Simulation summary

Rb2Te5 (C2/m) | HSE | theoretical energy gap: 0.83 eV